Computed values

Compound, Symmetry, Method, Remark, Result
SrNiSb (strontium nickel antimonide), P-6m2, r2SCAN with the coupling to phonons, -, Sommerfeld coefficient γ in r2SCAN 6.44 mJ/(mol K²)
RuRh4Ga5, R-3m, r2SCAN, the crystal is unstable, energy to give off solid Ga 0.96 eV per atom
intermetallic ScRu2Pd2Al3, P-4m2, r2SCAN, -, bulk modulus 181 GPa
Ge3Si2H2I2, P-3m1, G0W0 with spin-orbit coupling, -, calculated band gap 2.01 eV